Simulation summary

tetragonal Co2Rh3Be4 in I4/mmm, no. 139, double counting: fixed, bands: pbesol, kelvin: 600 / PBEsol+DMFT at 600 K with a fixed double counting / proportion of states on the magnetic ions at the poorer edge of the DMFT band gap, defined as 0 if the gap is absent or set by a broad band: 0.00 %
AgNiO3 in Cmmm, double counting: following, bands: r2scan, kelvin: 600 / r2SCAN+DMFT at 600 K / proportion of states on the magnetic ions at the poorer edge of the DMFT band gap, defined as 0 if the gap is absent or set by a broad band: 0.00 %
hexagonal YZrFe3Al in P6_3mc, no. 186, double counting: fixed, bands: pbesol, kelvin: 600 / PBEsol+DMFT at 600 K with a fixed double counting / proportion of states on the magnetic ions at the poorer edge of the DMFT band gap, defined as 0 if the gap is absent or set by a broad band: 0.00 %
monoclinic Er3Co2Ge4 in C2/m, no. 12 / r2SCAN+DMFT at 600 K with a fixed double counting (remark: 4f levels left out) / proportion of states on the magnetic ions at the poorer edge of the DMFT band gap, defined as 0 if the gap is absent or set by a broad band: 0.00 %
Co3Ni in P63/mmc / r2SCAN+DMFT at 600 K with a fixed double counting / proportion of states on the magnetic ions at the poorer edge of the DMFT band gap, defined as 0 if the gap is absent or set by a broad band: 0.00 % / average long-lived magnetic moment of the Co atoms from DMFT: 0.76 Bohr magnetons
monoclinic W2N3 (ditungsten trinitride) in Cm, no. 8 / r2SCAN+DMFT at 600 K / proportion of states on the magnetic ions at the poorer edge of the DMFT band gap, defined as 0 if the gap is absent or set by a broad band: 0.00 %
monoclinic Ru3O8 in P2_1/c, no. 14, double counting: following, bands: pbesol, kelvin: 600 / PBEsol+DMFT at 600 K / proportion of states on the magnetic ions at the poorer edge of the DMFT band gap, defined as 0 if the gap is absent or set by a broad band: 0.00 %
monoclinic Nb2Te3 in C2/m, no. 12 / PBEsol+DMFT at 600 K with a fixed double counting / proportion of states on the magnetic ions at the poorer edge of the DMFT band gap, defined as 0 if the gap is absent or set by a broad band: 0.00 %